| Formula | Space group | System | Theory | Remark | Result |
|---|---|---|---|---|---|
| Dy3PbC(210) | Pm-3m, No. 221 | - | r2SCAN | - | surface energy 1.36 J/m² |
| SrLaAgSe3 | Pnma | - | r²SCAN+rVV10 | - | hole mass (along b) 0.40 m_e; hole mass (along a) 3.9 m_e; hole mass (along c) 4.2 m_e |
| Ce2NiGa10 | I4/mmm, No. 139 | - | r2SCAN | - | mean Bader charge (Ce) 1.42 e; mean Bader charge (Ni) -0.56 e; mean Bader charge (Ga) -0.23 e |
| LuNiO2 | C2/m, No. 12 | - | r²SCAN+U | - | net magnetic moment 0.00 μB per atom |
| MgBeGeO4 | I-4, No. 82 | - | r2SCAN | - | electron mass (in the ab plane) 0.44 m_e; electron mass (along c) 0.42 m_e |
| ordered Ta0.5Nb0.5O2 | R3m, No. 160 | - | HSE06+D3(BJ) | - | density of states within about 0.2 eV of the Fermi level 0.707 states/eV per atom |
| zinc-blende GaAs | - | Br diffusing interstitially, -1 charge state | r2SCAN | not checked against measurements | migration barrier (in all three dimensions) 0.82 eV |
| Mg2Mo3O8 | P63mc | (10-10) surface, ending in half a plane of O over O, from the bulk band edges | HSE06 | - | surface electron affinity 4.15 eV |
| La4Ga | P-421c | - | r2SCAN | - | resistivity times mean free path along worst axis 35.5 ×10⁻¹⁶ Ω m² |
| α-AgSbS2(110) | C2/c, No. 15 | - | r²SCAN+rVV10 | - | surface energy 0.46 J/m² |
| Ag2HgGeSe3S | Cm, No. 8 | p-type transport | HSE06 with spin–orbit coupling | - | highest power factor over relaxation time (with a coefficient of at least 100 microvolt per K, 300 K) 11 ×10¹⁰ W/(m K² s) |
| Cr3Ti2S6 | R-3, No. 148 | - | r2SCAN | - | density 4.06 g/cm³; energy above competing phases 28 meV/atom; cohesive energy 4.64 eV/atom; states at Fermi level 0.45 per eV per atom |